Calculated properties

Task: estimate the HSE06 + SOC result for Ca3GeO in Pnma.
Answer: Seebeck coefficient S_a of the undoped material at 900 K 16 uV/K

Task: estimate the HSE06 hybrid DFT result for a N-on-O substitution in cubic Mg6GeO8 in Fm-3m (site 24e at 0.23 0 0).
Answer: (0/-) CTL above the VBM 2.58 eV and (0/-) CTL below the CBM 3.60 eV

Task: estimate the r2SCAN shifted to the HSE06 gap result for BaBi2Al4O12 in I4/m.
Answer: static refractive index n(0) 1.96, ε_inf 3.82, index of refraction at 589 nm 2.01, static electronic birefringence 0.042, birefringence value (Δn) at λ = 589 nm 0.036 and Abbe no. 22

Q: What does r2SCAN meta-GGA give for orthorhombic Rh5Ga2As(100) in Pbam (Rh termination above Rh and Ga)?
A: The surface relaxation Δz of the outer Rh atoms (relative to the slab center, outward positive) is -0.26 Å.

Q: What does HSE06 hybrid DFT give for an O-on-N substitution neighboring a C-on-B substitution in cubic BN (boron nitride) in F-43m (remark: C_B–O_N(-3) has rearranged away from the named sites; some electrons of C_B–O_N(-3) may be the host's own)?
A: The net spin moment at charge -3 is 1 μ_B.

Task: estimate the r2SCAN+rVV10 result for NbB(111)/Th3P4(110).
Answer: shortest interfacial contact distance 1.97 Å and interfacial dipole shift 0.05 eV

Task: estimate the HSE06 hybrid DFT result for trigonal Rb2NaAlF6 in P-3m1.
Answer: lowest zone-center optical phonon frequency (negative if imaginary) 38.52 cm-1

Task: estimate the r2SCAN+rVV10 result for Ca2SnO4(010)/AgGaSe2(101).
Answer: work of separation per unit area 0.88 J/m^2, shortest interfacial contact distance 2.12 Å and interfacial dipole shift -2.34 eV

Q: What does r2SCAN meta-GGA give for orthorhombic Gd2NpN4 in Pbam?
A: The magnetization M is 0.00 μB/atom.

Q: What does r2SCAN meta-GGA give for Nb2O5 in Pmma (+2% biaxial strain in the (001) plane, other dimensions held)?
A: The harmonic average of the effective mass of holes over crystal directions is 1.824 m_0, the strain energy is 14.55 meV per atom and the average in-plane stress (tensile positive) is 9.363 GPa.

Task: estimate the r2SCAN meta-GGA result for tetragonal Ti2Ta2Co in I4/mmm.
Answer: imaginary part of the interband dielectric function at 0.5 eV 79, imaginary part of the interband dielectric function at 0.75 eV 58, imaginary part of the interband dielectric function at 1 eV 37, imaginary part of the interband dielectric function at 1.25 eV 27, imaginary part of the interband dielectric function at 1.5 eV 26 and imaginary part of the interband dielectric function at 2 eV 22

Task: estimate the DFT (PBEsol) result for tetragonal In4SnS3 in I4/mmm.
Answer: density of states within about 0.2 eV of the Fermi energy 0.257 states/eV per atom, G_Hill 28.07 GPa, E_Hill 73.38 GPa, C11 113.4 GPa, C12 35.49 GPa and C13 34.78 GPa